Computed values

When Mg on Bi's site in BiPO4 (P21/m) is calculated with r2SCAN with HSE06 band edges (remark: further charges may be stable), the number of unpaired electrons in the 0 charge state is 1 and the number of unpaired electrons in the -1 charge state is 0.00.

When a manganese-for-copper substitution ($\mathrm{Mn_{Cu}}$) in AgCuAl$_{2}$S$_{4}$ (I$\bar{4}$2m) is calculated with r2SCAN with HSE06 band edges, the number of unpaired electrons in the +1 charge state is 5 and the number of unpaired electrons in the 0 charge state is 4.

When S vacancy in MoS2 (P63/mmc) is calculated with r2SCAN+rVV10 with HSE06 band edges (remark: The perfect crystal gains by a distortion that a defect or a carrier set off in another calculation, so it is probably unstable at 0 K, and these numbers are for the undistorted form), the number of unpaired electrons in the 0 charge state is 0.00 and the number of unpaired electrons in the -1 charge state is 1.

When an oxygen self-interstitial ($\mathrm{O_{i}}$) in triclinic Ag$_{2}$Mo$_{2}$O$_{7}$ is calculated with r2SCAN with HSE06 band edges, the number of unpaired electrons in the +1 charge state is 1, the number of unpaired electrons in the 0 charge state is 0.00 and the number of unpaired electrons in the -2 charge state is 0.00.

When N on O's site in CaGe2O5 (Pbam) (site 4h at 0.16 0.07 0.5) is calculated with r2SCAN with HSE06 band edges (remark: further charges may be stable), the number of unpaired electrons in the 0 charge state is 1 and the number of unpaired electrons in the -1 charge state is 0.00.

When a scandium vacancy ($\mathrm{V_{Sc}}$) in zircon-type ScAsO$_{4}$ is calculated with r2SCAN with HSE06 band edges (remark: further charges may be stable), the number of unpaired electrons in the +1 charge state is 0.00, the number of unpaired electrons in the -1 charge state is 0.00, the number of unpaired electrons in the -2 charge state is 1 and the number of unpaired electrons in the -3 charge state is 0.00.

When a titanium-for-yttrium substitution ($\mathrm{Ti_{Y}}$) in YF$_{3}$ (P6$_{3}$/m) is calculated with r2SCAN with HSE06 band edges (remark: further charges may be stable), the number of unpaired electrons in the +1 charge state is 0.00, the number of unpaired electrons in the 0 charge state is 1, the number of unpaired electrons in the -1 charge state is 2 and the number of unpaired electrons in the -3 charge state is 2.

When an oxygen vacancy ($\mathrm{V_{O}}$) in double perovskite Sr$_{2}$InTaO$_{6}$ (atomic position 4e: 0.33, 0.23, 0.04) is calculated with r2SCAN with HSE06 band edges (remark: further charges may be stable), the number of unpaired electrons in the +2 charge state is 0.00, the number of unpaired electrons in the +1 charge state is 1 and the number of unpaired electrons in the 0 charge state is 0.00.

When a titanium vacancy ($\mathrm{V_{Ti}}$) in Na$_{4}$Pt$_{3}$TiO$_{8}$ (C2/m) is calculated with r2SCAN with HSE06 band edges, the number of unpaired electrons in the -1 charge state is 3, the number of unpaired electrons in the -2 charge state is 0.00, the number of unpaired electrons in the -3 charge state is 1 and the number of unpaired electrons in the -4 charge state is 0.00.

When a boron self-interstitial ($\mathrm{B_{i}}$) in PdB$_{2}$O$_{4}$ (I$\bar{4}$2d) is calculated with r2SCAN with HSE06 band edges, the number of unpaired electrons in the +2 charge state is 1, the number of unpaired electrons in the +1 charge state is 0.00 and the number of unpaired electrons in the 0 charge state is 1.

We ran r2SCAN with HSE06 band edges on an oxygen vacancy ($\mathrm{V_{O}}$) in RbTmP$_{4}$O$_{12}$ (P2$_{1}$/c) (atomic position 4e: 0.16, 0.71, 0.1) and found that its number of unpaired electrons in the +2 charge state is 0.00, its number of unpaired electrons in the +1 charge state is 1, its number of unpaired electrons in the 0 charge state is 0.00, its number of unpaired electrons in the -1 charge state is 1 and its number of unpaired electrons in the -2 charge state is 0.00.

When As vacancy in Ca3Al2As4 (C2/c) (site 8f at 0.15 0.09 0.94) is calculated with r2SCAN with HSE06 band edges (remark: further charges may be stable), the number of unpaired electrons in the +1 charge state is 0.00, the number of unpaired electrons in the 0 charge state is 1, the number of unpaired electrons in the -1 charge state is 0.00, the number of unpaired electrons in the -2 charge state is 1 and the number of unpaired electrons in the -3 charge state is 0.00.

We ran r2SCAN with HSE06 band edges on Mo vacancy in In2MoO6 (P42/mnm) (remark: further charges may be stable) and found that its number of unpaired electrons in the +4 charge state is 0.00, its number of unpaired electrons in the +3 charge state is 1, its number of unpaired electrons in the +1 charge state is 1, its number of unpaired electrons in the 0 charge state is 2, its number of unpaired electrons in the -5 charge state is 1 and its number of unpaired electrons in the -6 charge state is 0.00.

We ran r2SCAN+rVV10 with HSE06 band edges on a silicon-for-vanadium substitution ($\mathrm{Si_{V}}$) in sulvanite-type Cu$_{3}$VTe$_{4}$ and found that its number of unpaired electrons in the 0 charge state is 1 and its number of unpaired electrons in the -1 charge state is 0.00.

When a lutetium antisite on the niobium site ($\mathrm{Lu_{Nb}}$) in tetragonal scheelite LuNbO$_{4}$ is calculated with r2SCAN with HSE06 band edges (remark: further charges may be stable), the number of unpaired electrons in the +1 charge state is 1, the number of unpaired electrons in the -1 charge state is 1 and the number of unpaired electrons in the -2 charge state is 0.00.

When interstitial As in K3Ag3As2 (R-3m) is calculated with r2SCAN+rVV10 with HSE06 band edges, the number of unpaired electrons in the 0 charge state is 1 and the number of unpaired electrons in the -1 charge state is 0.00.